Calculated properties

We ran r²SCAN on BiSm2O2 (I4/mmm, No. 139) and found that its K0 is 73 GPa.
When ZrSc2NaO2N2 (P6_3/mmc, No. 194) is calculated with r²SCAN+rVV10, the net magnetic moment μ is 0.00 Bohr magnetons per atom.
We ran r²SCAN+rVV10 on C15H10ClNOS2 (P-1, No. 2) and found that its main component Vzz of the EFG tensor at O is -15.0 ×10²¹ V/m², its η of the EFG at O is 0.06, its modulus of the oxygen nuclear quadrupole coupling e²Qq/h is 9.26 MHz, its highest O NQR frequency is 2.78 MHz, its main component Vzz of the EFG tensor at N is -8.23 ×10²¹ V/m² and its η of the EFG at N is 0.19.
We ran r²SCAN on BaPt2Ge (Pmmn) and found that its modulus of the germanium nuclear quadrupole coupling e²Qq/h is 22.8 MHz and its highest Ge NQR frequency is 3.79 MHz.
When the (0001) surface plane of InZn2RbO4 (R-3m, No. 166) is calculated with r²SCAN, the surface ionisation energy is 0.98 eV.
We ran r²SCAN on NiGdO2 (P4/mmm, No. 123) and found that its V/N is 11.9 Å3/atom.
We ran r²SCAN on TiSrBaO4 (I4mm, No. 107) and found that its elastic constant C11 is 232 GPa, its elastic constant C12 is 69.7 GPa, its elastic constant C13 is 73.9 GPa, its elastic constant C33 is 195 GPa, its elastic constant C44 is 49.6 GPa and its elastic constant C66 is 89.8 GPa.
We ran r²SCAN on Hf6VBi2 (P-62m) and found that its highest spin moment in any atom-centred sphere is 0.72 μ_B.
We ran r²SCAN on SnAu4La2Sb (P-3m1, No. 164) and found that its K0 is 85 GPa.
When a Mn atom occupying a Cu lattice site (site 2 of 3) in Zn4Cu3Ti (P4/mmm, No. 123) (on 1 of 12 sublattice sites) is calculated with HSE, the density of states N(E) averaged over approximately EF ± 0.4 eV is 0.333 states/eV per atom.
We ran r²SCAN+rVV10 on Ca(100)/CaHI(001) and found that its shortest nearest-neighbour distance across the interface is 3.64 Å and its interface dipole is -0.07 eV.
We ran r²SCAN on Ag3InAs2O8 (C2/m, No. 12) and found that its nearest-neighbour As–O distance is 1.68 Å, its nearest-neighbour In–O distance is 2.16 Å and its nearest-neighbour Ag–O distance is 2.25 Å.